First-principles data

When Sr2MgP2 (strontium magnesium phosphide) [Cmc2_1] is calculated with vdW-DF3-opt2, the conventional cell volume is 528.3 Å³ and the number of atoms in the cell is 20.
We ran LDA on tin disulfide (SnS2) [Fd-3m] and found that its volume of the conventional unit cell is 1071 Å³ and its number of formula units Z is 16.
When CsTa3SnSb2 (cesium tantalum tin antimonide) [C2/m] is calculated with r2SCAN+rVV10, the volume of the unit cell (28 atoms) is 745.6 Å³.
We ran GGA-PBEsol on MgZr3N4 [P63/mmc] and found that its volume of the unit cell (16 atoms) is 184.5 Å³.